optB86b-vdW gives aluminum thiophosphate (space group Cmcm) a unit cell volume of 538.3 Å³ and a number of formula units Z of 4.
hybrid DFT (HSE06) gives SrLuPt2Ga2 (space group P-3m1) a unit cell volume of 129.7 Å³, a number of formula units Z of 1 and a volume per atom of 21.61 Å³.
r²SCAN+rVV10 gives K3MoH9 (space group P63/mmc) a volume of the unit cell (26 atoms) of 355.4 Å³.
r²SCAN+rVV10 gives MoVSe$_4$ (space group P-6m2) a conventional cell volume (Z = 1) of 123.6 Å³.
DFT (PBEsol) gives Pb$_3$ZnS$_4$ (space group R-3m) a cell volume (hexagonal axes, 24 atoms) of 551.3 Å³.
DFT-LDA predicts that ruthenium aluminide (space group R-3m) has a unit cell volume (hexagonal axes, Z = 3) of 80.92 Å³.
SevenNet-0 (machine-learned potential) gives InTe (space group Fm-3m) a unit cell volume of 250.7 Å³ and a number of formula units Z of 4.
DFT (r2SCAN) gives Tm$_2$Ir$_3$Cu (space group R-3m) a unit-cell volume (hexagonal axes) of 304.0 Å³, a number of formula units Z of 3 and a volume per atom of 16.89 Å³.
SevenNet-0 (machine-learned potential) gives Zn$_4$Se$_2$TeS (space group Amm2) a conventional cell volume of 386.7 Å³, a number of formula units Z of 2 and a volume per atom of 24.17 Å³.
DFT (r2SCAN) gives La6ZnSi2 (space group Ama2) a conventional cell volume of 1049 Å³ and a number of atoms in the cell of 36.
MACE-MPA-0 (machine-learned potential) predicts that calcium magnesium tungstate (space group Fm-3m) has a unit cell volume (40 atoms) of 492.9 Å³.
r²SCAN+rVV10 predicts that Rb$_2$In$_2$As$_3$ (space group C2/m) has a unit-cell volume (28 atoms) of 867.2 Å³.
MACE-MPA-0 (machine-learned potential) gives Re3ZrS4Te4 (space group R3m) a unit cell volume (hexagonal axes, 36 atoms) of 835.7 Å³.
DFT (r2SCAN) gives TaNb$_2$W$_5$ (space group Amm2) a volume of the unit cell of 530.6 Å³ and a number of formula units Z of 4.
DFT (PBE) predicts that Li3Sb (space group Fm-3m) has a cell volume (Z = 4) of 282.8 Å³.
DFT-LDA predicts that PdCuAsO (space group P4/nmm) has a cell volume of 126.0 Å³, a number of atoms in the cell of 8 and a volume per atom of 15.75 Å³.